Simulation summary

formula  space group  system  functional  calculated energy gap between occupied and unoccupied states [eV]
BiInAg$_4$  F-43m  Cd$_{In}$, 1 in every 4 substituted  r²SCAN  0.000
Sn$_2$Pb$_2$Se$_3$Te  Pmmm  -  HSE  0.075